First-principles data

At the a calculation of effective masses (r²SCAN on HSE06's structure, without spin-orbit coupling) level, cubic Cs₂GeF₆ in Fm3̄m (remark: or more) shows a density of states effective mass of holes m_dh of 50.00 m0, an average hole effective mass of 50.00 m0, an effective hole mass m_h* along the direction of smallest mass of 50.00 m0 and a maximum eigenvalue of the hole effective-mass tensor of 50 m0.